{"compound": "monoclinic GeSiCSn", "space_group": "Cm, no. 8", "method": "hybrid DFT (HSE06)", "density of states within about 0.4 eV of the Fermi energy [states/eV per atom]": 0.015}
{"compound": "gupeiite (Fe3Si)", "system": "Pt-for-Si substitution, 1/8 substitution", "method": "vdW-DF2", "density of states within about 0.4 eV of the Fermi energy [states/eV per atom]": 1.020, "electron spin polarization in an energy window around E_F [%]": -10.50, "M_tot per cell [μ_B]": 43.49, "highest spin magnetic moment among all atomic sites [μ_B]": 2.491}
{"compound": "tetragonal SnIn4Ag3Sr2", "space_group": "P-4m2, no. 115", "system": "neutral Ag vacancy (5-fold site), 30-atom simulation cell", "method": "DFT-PBEsol", "density of states within about 0.4 eV of the Fermi energy [states/eV per atom]": 0.438}
{"compound": "orthorhombic Ga2Zn2Y", "space_group": "Fmmm, no. 69", "method": "HSE12", "density of states within about 0.4 eV of the Fermi energy [states/eV per atom]": 0.185}
{"compound": "rhombohedral Y8SbAs3Te4", "space_group": "R-3m, no. 166", "system": "neutral Te vacancy (site 1 of 2), 32-atom simulation cell", "method": "MS-B86bl", "density of states within about 0.4 eV of the Fermi energy [states/eV per atom]": 0.392}
{"compound": "beta-WP2", "system": "Fe-for-W substitution, 1/12 substitution", "method": "DFT (r2SCAN)", "density of states within about 0.4 eV of the Fermi energy [states/eV per atom]": 0.188, "electron spin polarization in an energy window around E_F [%]": 13.82, "M_tot per cell [μ_B]": 1.805, "highest spin magnetic moment among all atomic sites [μ_B]": 2.052}
{"compound": "tetragonal Ga3PtMg", "space_group": "I4mm, no. 107", "system": "Li-for-Mg substitution, doped with 20% lithium", "method": "DFT (LDA)", "density of states within about 0.4 eV of the Fermi energy [states/eV per atom]": 0.373}
{"compound": "tetragonal HfAsP", "space_group": "P4/nmm, no. 129", "system": "vanadium-for-Hf substitution, 1/8 substitution", "method": "DFT (r2SCAN)", "density of states within about 0.4 eV of the Fermi energy [states/eV per atom]": 0.307}
{"compound": "triclinic Au13Pt2", "space_group": "P-1, no. 2", "system": "neutral Pt vacancy, 30-atom simulation cell", "method": "DFT-PBEsol", "density of states within about 0.4 eV of the Fermi energy [states/eV per atom]": 0.314}
{"compound": "hexagonal Hf5Si3", "space_group": "P63/mcm, no. 193", "system": "Sb-for-Si substitution, 1/12 substitution", "method": "DFT (r2SCAN)", "density of states within about 0.4 eV of the Fermi energy [states/eV per atom]": 0.474}
{"compound": "Mg2Pt4AlSi3", "space_group": "P-4m2", "system": "neutral Pt-on-Si antisite (8-fold site), 40-atom cell", "method": "DFT (r2SCAN)", "density of states within about 0.4 eV of the Fermi energy [states/eV per atom]": 0.327}
{"compound": "monoclinic CuIrLa", "space_group": "C2/m, no. 12", "method": "DFT (r2SCAN)", "density of states within about 0.4 eV of the Fermi energy [states/eV per atom]": 0.511}
{"compound": "cubic Ir6MoV", "space_group": "Fm-3m, no. 225", "method": "revTPSS", "density of states within about 0.4 eV of the Fermi energy [states/eV per atom]": 0.763}
{"compound": "trigonal ordered Ti2Al0.5Ga0.5O", "space_group": "P-3m1, no. 164", "system": "superlattice with a 2 + 2 repeat", "method": "BEEF-vdW", "density of states within about 0.4 eV of the Fermi energy [states/eV per atom]": 0.641}
{"compound": "Zr4WZn3", "space_group": "P4/mmm", "system": "Ni substituting for Zn (next to 1 W, 5 Zn and 8 Zr), 1 in 12", "method": "hybrid DFT (HSE06)", "density of states within about 0.4 eV of the Fermi energy [states/eV per atom]": 0.581}
{"compound": "orthorhombic Pd4Hf3Si4", "space_group": "Immm, no. 71", "system": "fixed Nb3Pd4Si4 cell", "method": "DFT (r2SCAN)", "remark": "doubtful: the average over energy may be far from the value at the Fermi level itself, and can even change the other way", "density of states within about 0.4 eV of the Fermi energy [states/eV per atom]": 0.296}
{"compound": "cubic Pd3NiSi8", "space_group": "Pm-3m, no. 221", "method": "OFR2", "remark": "doubtful", "density of states within about 0.4 eV of the Fermi energy [states/eV per atom]": 0.315, "mixing enthalpy with respect to Fm-3m NiSi2 and Fm-3m PdSi2 [meV per atom]": 9.345}
{"compound": "hexagonal Y5Ge3", "space_group": "P63/mcm, no. 193", "system": "Sc-for-Ge substitution, doped with 16.7% scandium", "method": "DFT (r2SCAN)", "density of states within about 0.4 eV of the Fermi energy [states/eV per atom]": 0.795}
{"compound": "monoclinic ZrHfSb", "space_group": "C2/c, no. 15", "method": "HSE03", "density of states within about 0.4 eV of the Fermi energy [states/eV per atom]": 0.538, "mixing enthalpy with respect to I4/mmm Zr2Sb and I4/mmm Hf2Sb [meV per atom]": -3.047}
{"compound": "Ti8Fe6IrPt", "space_group": "I4/mmm", "method": "HSE12s", "density of states within about 0.4 eV of the Fermi energy [states/eV per atom]": 0.366}
{"compound": "orthorhombic CoMo2Ti", "space_group": "Imm2, no. 44", "system": "up-up-down-down antiferromagnetic order", "method": "OFR2", "density of states within about 0.4 eV of the Fermi energy [states/eV per atom]": 0.849, "highest spin magnetic moment among all atomic sites [μ_B]": 1.284, "relative energy vs. the run started with all spins parallel [meV per Co atom]": -0.161}
{"compound": "TaNbN2", "space_group": "Pmma", "system": "3 + 3 superlattice", "method": "DFT (r2SCAN)", "density of states within about 0.4 eV of the Fermi energy [states/eV per atom]": 0.176}
{"compound": "monoclinic Bi6La3SbAs2", "space_group": "C2/m, no. 12", "system": "biaxially strained by -1% in the (010) plane", "method": "DFT-PBEsol", "density of states within about 0.4 eV of the Fermi energy [states/eV per atom]": 0.533, "strain-induced change in total energy [meV per atom]": 2.105, "mean in-plane normal stress in the tension-positive convention [GPa]": -1.272}
{"compound": "Nb4W5Mo", "space_group": "P4/mmm", "system": "Ta substituting for Nb (site 1 of 2), 25% Ta", "method": "LAK", "density of states within about 0.4 eV of the Fermi energy [states/eV per atom]": 0.612}